Calculated properties

GGA-PBEsol gives Ga₄Sb₄P₅As₃ (Pmm2, No. 25) a volume of the conventional unit cell of 340.1 Å³ and a number of formula units Z of 1.